First-principles data

rev-vdW-DF2 run on NaOsO₃ in Pnma finished: unit cell volume (Z = 4) = 217.6 Å³
PET-OMAD-S (machine-learned potential) run on GaAl2BP4 in Pm finished: cell volume V (8 atoms) = 142.6 Å³